Q: What does PET-OMat-S (machine-learned potential) give for CoFe3Ni4 (space group P4/mmm) (remark: without LO-TO splitting)?
A: The top zone-centre optical mode is 281 cm-1.

Task: estimate the r²SCAN result for Ga5Ni (space group #140).
Answer: reflectance at a wavelength of 450 nm 72 %, reflectance at a wavelength of 550 nm 73 %, reflectance at a wavelength of 633 nm 73 % and reflectance at a wavelength of 650 nm 72 %

Q: What does MS2 give for TaInO4 (space group #18)?
A: The calculated E_gap is 3.16 eV.

Q: What does OFR2 give for Ca2MgRhO6 (space group R-3) (-3.6% biaxial strain in the (0001) plane, other dimensions held) (remark: not the ground state)?
A: The N(E) within ~0.2 eV of E_F is 0.681 states/eV per atom and the max. atomic spin moment m_s is 0.000 Bohr magnetons.

Task: estimate the r2SCAN+rVV10 result for C11H10N2O5S (space group #2).
Answer: energy above the convex hull 301 meV atom⁻¹, cohesive energy 4.94 eV/atom and calculated density 1.64 g/cm^3

Task: estimate the r²SCAN result for MgZrPtAg (space group F-43m).
Answer: atomic volume 18.0 Å³ per atom

Q: What does HISS give for Ga2In3P2As3(010) surface (space group #8) (4.1 Å film) (remark: doubtful: it includes the strain energy of another functional's geometry)?
A: The surface energy is 0.55 J m⁻².

Task: estimate the r2SCAN+rVV10 result for CdS(10-10) (P63mc) covered by RbTmS2(0001) (R-3m).
Answer: W_sep 0.305 J m⁻², shortest nearest-neighbor distance across the interface 3.54 angstrom and interface dipole potential -2.43 eV

Q: What does r²SCAN give for Ga4Sr5 (space group #12)?
A: The optical absorption per unit volume of a small spherical particle in water between 400 and 700 nm is 25 μm²/μm³ and the optical absorption per unit volume of a small spherical particle in water between 700 and 1350 nm is 7.4 μm²/μm³.

Q: What does PET-OMat-S (machine-learned potential) give for ZnPd3CuHf (space group #160) (on the lattice of HfMn3CuZn) (remark: without LO-TO splitting)?
A: The top zone-centre optical mode is 508 cm-1.

Task: estimate the r2SCAN+U result for CrCoF5 (space group #71).
Answer: total magnetic moment per atom 0.00 μ_B/atom

Q: What does SG4 give for AgPd2Sr2 (space group #71)?
A: The atomic volume is 23.8 Å³ per atom.

Task: estimate the r²SCAN result for UNa4O5(001) surface (space group #87) (UNa4O5-terminated, with UNa4O5 beneath).
Answer: surface energy 0.60 J m⁻²

Task: estimate the r2SCAN+rVV10 result for TaZrSe4 (space group #10).
Answer: electronic density of states N(E_F) with SO coupling 0.36 per eV per atom

Q: What does dielectric-dependent PBE0 give for the interface between a-BLaO3 and GaN (remark: a learned potential made the glass)?
A: The calculated insulator band gap is 6.772 eV.

Task: estimate the r²SCAN result for PtNiFe6 (space group #65).
Answer: single-crystal elastic constant C11 232 GPa, single-crystal elastic constant C12 173 GPa, single-crystal elastic constant C13 175 GPa, single-crystal elastic constant C22 302 GPa, single-crystal elastic constant C23 95.4 GPa and single-crystal elastic constant C33 298 GPa

Task: estimate the r2SCAN+rVV10 result for GaY6Sb2 (space group #189).
Answer: electronic density of states N(E_F) with SO coupling 0.75 per eV per atom

Task: estimate the r²SCAN result for ZnMg2Ba5 (space group #55).
Answer: single-crystal elastic constant C11 22.8 GPa, single-crystal elastic constant C12 6.6 GPa, single-crystal elastic constant C13 7.7 GPa, single-crystal elastic constant C22 27.3 GPa, single-crystal elastic constant C23 8.5 GPa and single-crystal elastic constant C33 28.2 GPa

Task: estimate the r²SCAN result for KSeBr3 (space group #11).
Answer: electronic band gap at the r2SCAN level without SOC 2.03 eV

Task: estimate the r2SCAN+rVV10 result for Y5Sb4 (space group #193).
Answer: total spin mag. moment incl. SO coupling 1.93 μB per formula unit

Q: What does r2SCAN with spin–orbit coupling give for MgVSi2O6 (space group C2/c)?
A: The orbital magnetic moment of vanadium with spins along the b axis is -0.024 Bohr magnetons.

Q: What does r²SCAN give for DySCl (space group #14)?
A: The rms vibrational amplitude of Cl in the a direction at 298 K is 0.113 angstrom, the Cl rms displacement from equilibrium along b, ⟨u_b²⟩^(1/2), at 298 K is 0.141 angstrom and the rms vibrational amplitude of chlorine in the c direction at 298 K is 0.135 angstrom.

Task: estimate the r2SCAN+rVV10 result for SnO(001) (P4/nmm) covered by CdCN2(01-12) (R-3m).
Answer: W_sep 0.353 J m⁻², shortest nearest-neighbor distance across the interface 3.34 angstrom and interface dipole potential 0.220 eV

Task: estimate the r²SCAN result for W5Ti(151) surface (space group #65).
Answer: work function 4.44 eV

Task: estimate the GGA-PBEsol result for Ga3AlAg6Ca2 (space group #187) (remark: without LO-TO splitting).
Answer: top zone-centre optical mode 303 cm-1

Q: What does r2SCAN with HSE06 band edges give for an interstitial copper atom (Cu_i) in β-SiC (in the growth that favours it most)?
A: The midgap formation energy is 4.26 eV.

Q: What does r²SCAN give for MgCuAg (space group P4/nmm)?
A: The atomic volume is 15.8 Å³ per atom.

Q: What does r2SCAN with HSE06 band edges give for a chlorine dopant on an oxygen site (Cl_O) in Hf2MgO5 (space group #63) (site 4c at 0 0.77 0.25) (remark: further charges may be stable)?
A: The PL FWHM (300 K, hole capture, initial charge 0) is 0.73 eV.

Q: What does r²SCAN give for Pd3K2P2 (space group #14)?
A: The shear modulus is 18 GPa and the tensile modulus is 49 GPa.

Q: What does r²SCAN give for Nb6SrK2Cl18 (space group #148)?
A: The maximum phonon wavenumber is 365 cm-1, the mean phonon frequency is 184 cm-1, the Debye temperature from the mean lattice vibrational frequency is 354 K, the maximum phonon gap is 23 cm-1, the zero-point vibrational energy (ZPVE) is 34.3 meV atom⁻¹ and the constant-volume specific heat capacity at 298 K is 0.457 kJ/(kg K).

Task: estimate the r2SCAN+rVV10 result for a-Hf0.5Ti0.33W0.17O2.17 (remark: a learned potential made the glass).
Answer: minimum thermal conductivity κ_min at 300 K from the Cahill model 0.87 W/m-K, Cahill-Pohl lower limit to the thermal conductivity at high T 0.95 W/m-K, longitudinal wave velocity 4.50 km s⁻¹ and transverse sound velocity v_t 2.42 km s⁻¹

Q: What does r²SCAN give for PtNi2Sc2 (space group #127)?
A: The CIELAB lightness is 81, the CIELAB red-green coordinate a* is 1, the CIELAB yellow-blue coordinate b* is 6 and the chroma C* is 6.